r²SCAN+rVV10 run on C3H5N5O6 (space group No. 2) finished: E above hull = 639 meV/atom, cohesion energy = 4.20 eV per atom, volumetric mass density = 1.93 g/cc
r²SCAN+SOC run on VNi2Rh5 (space group Fmm2) finished: anisotropy constant K = 0.38 MJ/m³, magnetocrystalline energy = 0.049 meV per magnetic atom, μ₀H_a = 2.8 T, magnetic hardness parameter = 2.00, upper bound on (BH)_max = 24 kJ/m³, spin-only magnetisation = 0.34 T
r²SCAN and HSE06 run on Ca2Cu(PO4)2 (space group No. 2) finished: static dielectric constant = 6.7
DFT (r2SCAN) run on Ni5CoSe8 (space group No. 216) finished: magnetic moment at the Co site = 1.84 μB
DFT (r2SCAN) run on Fe2AlB2 (space group No. 65), isolated Zr solute atom (remark: it replaces Al; with a chemical potential of -0.51 eV for the replaced atom) finished: heat of solution with respect to the pure elemental solute = 0.63 eV
r²SCAN+rVV10, against HSE06's band edges run on NiPdF8 (space group No. 5), O-on-F substitution finished: acceptor-related emission peak energy = 2.22 eV, classical carrier capture barrier ΔE_b = 9.43 eV
PET-OMAD-S (machine-learned potential) run on SrLiSbTe3 (space group P21/m) finished: bulk modulus = 31 GPa
DFT (r2SCAN) run on MnSc2Se4 (space group C2/m), at 300 K finished: phonon thermal conductivity along the a axis = 2.1 W/mK, b-direction phonon thermal conductivity k_ph = 3.9 W/mK, c-axis phonon thermal conductivity k_ph = 2.7 W/mK